DFT results

PtPdSi in F-43m | PBEsol+DMFT | coefficient of the T-linear term in the electronic heat capacity 3.219 mJ/(mol K²)
MoCo₄Pt in F-43m | PBEsol+DMFT | coefficient of the T-linear term in the electronic heat capacity 61.56 mJ/(mol K²)